First-principles data

compound, symmetry, method, μ0M [T], P(EF) [%]
Ni8Pt6Cu, P-1, r²SCAN, 0.52, -64